DFT results

Calculations on Pb$_{3}$Zr$_{5}$O (P6$_{3}$/mcm) with Ziman's formula (on r2SCAN's electron-phonon coupling, with PBEsol's spin-orbit correction) yield a rise of the phonon-limited resistivity with temperature at 300 K in r2SCAN, with any correction for spin-orbit coupling of 0.360 % per K.

With Ziman's formula (on r2SCAN's electron-phonon coupling, with PBEsol's spin-orbit correction), we obtain for AlZrHf$_{2}$N (Cmcm) a rise of the phonon-limited resistivity with temperature at 300 K in r2SCAN, with any correction for spin-orbit coupling of 0.385 % per K.